Computed values

crystal & method & remark & valence offset (film less substrate) [eV] & conduction offset (film less substrate) [eV] \\
\hline
ε-GaSe(0001)/CdF₂(111) interface & r2SCAN+rVV10 with HSE06 band edges & - & 3.32 & -0.13 \\
Ag₂ZnSiS₄(010)/Bi₂O₂Te(101) interface & r2SCAN+rVV10 with HSE06 band edges & - & -0.948 & 1.83 \\
YScO₃(100)/CaZrO₃(100) interface, coincidence cell 2 & r2SCAN+rVV10 with HSE06 band edges & - & 0.460 & 1.13 \\
Cu₂CdSiTe₄(001)/tetragonal BaTiO₃(100) interface & r2SCAN+rVV10 with HSE06 band edges & - & 2.83 & 0.682 \\
Zn₂SnO₄(100) [spinel (110)]/OsAl₂(101) interface & r2SCAN+rVV10 with HSE06 band edges & - & -2.75 & -0.96 \\
P21/c XeF4(11-1) on P63mc CdSe(10-10) & r2SCAN+rVV10 with HSE06 band edges & - & -3.54 & -0.35 \\
Pm-3m SrTiO3(100) on Pm-3m KZnF3(100) & r2SCAN+rVV10 with HSE06 band edges & - & 2.28 & -0.763 \\
Pnma GeS(001) on Fm-3m TbN(100) & r2SCAN+rVV10 with HSE06 band edges & 4f levels left out & 0.26 & 1.22 \\